{"compound": "RuNiBaGe2", "space_group": "I-4m2, no. 119", "method": "AM05", "DOS within ~0.4 eV of EF [states/eV per atom]": 0.408}
{"compound": "In7Mg5Ba", "space_group": "Imm2, no. 44", "method": "DFT-r2SCAN", "reflectance dip wavelength [nm]": 670, "reflectivity at the dip wavelength [%]": 72}
{"compound": "amorphous Hf55Si45 oxide", "method": "r2SCAN+rVV10", "remark": "a learned potential made the glass", "isochoric specific heat capacity from harmonic phonons at 100 K [J g⁻¹ K⁻¹]": 0.144, "isochoric specific heat capacity from harmonic phonons at 150 K [J g⁻¹ K⁻¹]": 0.216, "isochoric specific heat capacity from harmonic phonons at 200 K [J g⁻¹ K⁻¹]": 0.274, "isochoric specific heat capacity from harmonic phonons at 250 K [J g⁻¹ K⁻¹]": 0.320, "isochoric specific heat capacity from harmonic phonons at room temperature [J g⁻¹ K⁻¹]": 0.357, "isochoric specific heat capacity from harmonic phonons at 400 K [J g⁻¹ K⁻¹]": 0.408}
{"compound": "GdVO4", "space_group": "I41/a", "system": "Cl substituting for O, 1 in 16", "method": "HSE12", "remark": "doubtful", "calculated largest gap near EF [eV]": 3.437}